DFT results

| Crystal | Symmetry | Method | Remark | Result |
|---|---|---|---|---|
| Ag3AsSe3 | R3c, #161 | r2SCAN | - | in-plane (ab) hole effective mass 0.40 m_e; c-axis hole effective mass 0.94 m_e |
| Lu2TaNbSe8 | P2 | BEEF-vdW | doubtful: the cell and its end members may not have kept one structure | mixing energy relative to LuTaSe4 and LuNbSe4 in the P2/c structure 0.239 meV atom⁻¹ |
| La2NbO5 | Pnma | HSE06 | - | magnetic moment 0.12 μ_B/atom |
| cubic V2ZrO7 | Pa-3, #205 | r2SCAN | - | C11 134 GPa; C12 47.9 GPa; C44 26.2 GPa |
| hexagonal AlN (10-10)/rhombohedral CaGa2As2 (10-14) stack | - | r²SCAN+rVV10 | - | W_sep 1.19 J/m²; shortest interatomic distance across the interface 2.00 Å; interfacial dipole energy 0.21 eV |
| zirconium silver arsenide (ZrAg4As3) | Pm, #6 | r²SCAN+rVV10 | - | ΔEf -0.32 eV/atom |
| ScZr2Ni2 | C2/m | r2SCAN | - | ΔEf -0.36 eV/atom |
| P21/m ZrSe3(001) on Pnma CaMnO3(001) | - | r²SCAN+rVV10 with HSE06 band edges | - | valence band offset Ev(ZrSe3) − Ev(CaMnO3) 1.44 eV; conduction band offset Ec(ZrSe3) − Ec(CaMnO3) 0.477 eV |
| intermetallic Ba2Ni2Al | C2/c, #15 | r2SCAN | - | C44 11.4 GPa; C55 14.8 GPa; C66 12.0 GPa; C25 5.4 GPa; C35 -6.7 GPa |
| La5NSe4 | I4/mmm, #139 | r²SCAN+rVV10 | - | absorptive part of the interband relative permittivity at 0.5 eV 24; absorptive part of the interband relative permittivity at 0.75 eV 14; absorptive part of the interband relative permittivity at 1 eV 13; absorptive part of the interband relative permittivity at 1.25 eV 5.6; absorptive part of the interband relative permittivity at 1.5 eV 2.8; absorptive part of the interband relative permittivity at 2 eV 1.7 |
| Gd6TeO12 | R-3, #148 | r2SCAN | - | volume 14.2 Å³ per atom |
| intermetallic Sc3Cu2Zn7 | R-3m, #166 | r2SCAN | - | volume 15.6 Å³ per atom |